Within r²SCAN+U, SrNi2V2O8·2H2O in C2/m is found to have a convex hull distance ΔE_hull of 3 meV/atom and a mass per unit volume of 3.97 g cm⁻³.
Within r²SCAN+SOC, holes in Ag2SeO4 in Fddd (remark: The undoped crystal's own electrons and holes change the coefficient by 10 μV/K or more up to 10¹⁸ per cm³ at 600 K and up to 10¹⁹ at 900 K, and the second set's often at heavier doping and lower temperature too. Those values, of which some even have their sign reversed, hang on the gap, and on giving electrons and holes the same relaxation time. r2SCAN usually makes a gap too narrow. HSE06 gives these bands a gap of 2.16 eV) is found to have a S (300 K, doping 1e+18 cm⁻³) of 769 uV/K, a S (300 K, doping 1e+19 cm⁻³) of 570 uV/K, a S (300 K, doping 1e+20 cm⁻³) of 372 uV/K and a S (300 K, doping 1e+21 cm⁻³) of 177 uV/K.